compound  symmetry  system  functional  result
hexagonal MoGe₂(0001) surface  P6₂22, no. 180  slab: large  r2SCAN  energy of hydrogen adsorption with the regularized-restored SCAN (r²SCAN) functional -0.34 eV; energy of sulfur adsorption with the regularized-restored SCAN (r²SCAN) functional -1.33 eV; hydrogen adsorption energy minus sulfur adsorption energy with the r2SCAN meta-GGA functional 0.99 eV
orthorhombic Cu₃Si  Pmmn, no. 59  slab: large  r2SCAN  energy of hydrogen adsorption with the regularized-restored SCAN (r²SCAN) functional -0.32 eV